C13H32Br2N2O2 (P1); r2SCAN+rVV10; G-modulus: 5.1 GPa; Young modulus: 13.3 GPa; ν: 0.31; ρ_calc: 1.54 g cm⁻³; inverse volume compressibility: 11.3 GPa; elastic anisotropy (universal index): 0.85
YbMn4Al8 (I4/mmm); r2SCAN; G-modulus: 80.6 GPa; Young modulus: 186 GPa; ν: 0.15; ρ_calc: 5.02 g cm⁻³; inverse volume compressibility: 88.8 GPa; elastic anisotropy (universal index): 0.09